Simulation summary

r2SCAN+rVV10 with HSE06 band edges gives C vacancy in C18H18Br2N2 in P21/c (site 4e at 0.19 0.09 0.39, in equilibrium with the phases into which the crystal would decompose) an E_f(q = +1, EF = E_VBM) of 1.30 eV, an E_f(q = 0, EF = E_VBM) of 0.97 eV, an E_f(q = -1, EF = E_VBM) of 3.96 eV and an E_f(q = -2, EF = E_VBM) of 7.73 eV.
r2SCAN+rVV10 with HSE06 band edges predicts that a N-on-Se substitution (N(Se)) in tetradymite-type Sb₂Te₂Se in R3̄m (in the growth limit that most favours this defect) has an E_f(q = 0, EF = E_VBM) of 2.89 eV and an E_f(q = -1, EF = E_VBM) of 2.89 eV.
r2SCAN with HSE06 band edges predicts that Mn on Hf's site in CaHfS3 in Pnma (in the growth that favours it most) (remark: further charges may be stable) has an E_f(q = -1, EF = E_VBM) of 1.78 eV and an E_f(q = -2, EF = E_VBM) of 2.81 eV.
r2SCAN+rVV10 with HSE06 band edges gives a N-on-S substitution (N(S)) in CdS in P6₃mc (Wyckoff position 2b at (1/3, 2/3, 0.96), growth conditions that minimize the defect formation energy) an E_f(q = +3, EF = E_VBM) of 2.94 eV, an E_f(q = +2, EF = E_VBM) of 3.00 eV, an E_f(q = 0, EF = E_VBM) of 3.39 eV and an E_f(q = -1, EF = E_VBM) of 4.09 eV.
r2SCAN with HSE06 band edges gives As at an interstitial site (Asᵢ) in AlN (in the growth limit that most favours this defect) an E_f(q = +3, EF = E_VBM) of 2.98 eV, an E_f(q = +2, EF = E_VBM) of 4.97 eV, an E_f(q = 0, EF = E_VBM) of 9.48 eV and an E_f(q = -2, EF = E_VBM) of 18.92 eV.
r2SCAN+rVV10 with HSE06 band edges predicts that As on Sb's site in ZnSnSbAs in Cc (in the growth that favours it most) has an E_f(q = 0, EF = E_VBM) of 0.03 eV.
r2SCAN with HSE06 band edges predicts that a Cu antisite on the Zn site (Cu(Zn)) in Zn₄Cu₂Sr₉O₁₄ in C2/m (4i site at (0.4, 0, 0.46), under the growth conditions most favorable for the defect) (remark: further charges may be stable) has an E_f(q = 0, EF = E_VBM) of 0.72 eV and an E_f(q = -1, EF = E_VBM) of 2.84 eV.
r2SCAN+rVV10 with HSE06 band edges gives a Br antisite on the O site (Br(O)) in PrOBr in P4/nmm (in the growth limit that most favours this defect) (remark: further charges may be stable) an E_f(q = +1, EF = E_VBM) of -1.46 eV and an E_f(q = 0, EF = E_VBM) of 3.34 eV.